## MgZnSSe (Pm), -1.6% biaxial strain in the (001) plane
PBEsol results
longest distance from Mg to its first shell of neighbours: 2.539 Å
strain normal to the (001) plane: 1.422 %